Computed values

DFT-HSE06 run on orthorhombic KNa4GaO4 (space group No. 61) finished: calculated E_gap = 4.14 eV
DD-RSH-CAM run on tetragonal CHN, at p = 3 GPa finished: calculated E_gap = 10.34 eV
DFT-r2SCAN run on orthorhombic CaAg3 (space group No. 59) finished: calculated E_gap = 0.00 eV
DFT-HSE06 run on BaZn2(AsO4)2 (space group P21/c) finished: calculated E_gap = 5.20 eV
DFT-HSE06 run on Ba2NdSbO6 (space group R-3) (remark: 4f levels left out) finished: calculated E_gap = 5.73 eV
DD-RSH-CAM run on cubic BaSrCrNbO6 (space group No. 216), ferromagnetic finished: calculated E_gap = 4.74 eV
DFT-r2SCAN run on Np4Ru7Sb6 (space group Im-3m) finished: calculated E_gap = 0.00 eV
HSEsol run on monoclinic Cs3Ag2AuBi2 (space group No. 12) finished: calculated E_gap = 1.52 eV
DFT-HSE06 run on cubic VFeCoGe (space group No. 216) finished: calculated E_gap = 0.00 eV
HSE06+D3 run on C22H24S2 (space group P-1), at 2 GPa finished: calculated E_gap = 3.30 eV
G0W0 with spin-orbit coupling run on orthorhombic ZnGa4ON4 (space group No. 36) finished: calculated E_gap = 3.11 eV
DFT-HSE06 run on Na3U3NpN8 (space group R-3m) finished: calculated E_gap = 2.22 eV